Simulation summary

We ran rev-vdW-DF2 on germanium ditelluride [No. 72] and found that its single-chain energy per unit length above the bulk ground state is 311.7 meV/Å.